FeB-type CuLa by PET-OMAD-S (machine-learned potential) (remark: doubtful: it relaxed to a cell whose proportions differ from the given one's by over 8%) => lowest optical phonon frequency at Γ (imaginary shown as negative) 46.53 1/cm, directionally averaged linear coefficient of thermal expansion (CTE) at room temperature 10.33 ppm/K, mode-averaged Grüneisen parameter at room temperature 1.034, isobaric heat capacity C_p at room temperature 49.02 J/(mol K), entropy at 298.15 K 91.32 J/(mol K)
Ga2NiRuSr (space group I-4m2) by r2SCAN meta-GGA => convex hull distance ΔE_hull 16 meV per atom, E_coh 4.08 eV/atom, DOS at the Fermi level 0.29 per eV per atom, Sommerfeld parameter γ from the bare DOS at E_F 3.45 mJ/(mol K²), calculated density 6.84 g/cc
ScTi (space group P-3m1), 2 + 2 superlattice by PBEsol+DMFT => Sommerfeld constant 9.906 mJ/(mol K²)
FePt4Rh5 (space group P4/mmm) by r2SCAN meta-GGA => convex hull distance ΔE_hull 76 meV per atom, E_coh 5.51 eV/atom, DOS at the Fermi level 1.47 per eV per atom, Sommerfeld parameter γ from the bare DOS at E_F 34.6 mJ/(mol K²), calculated density 15.77 g/cc, E_form (SOC) -0.061 eV/atom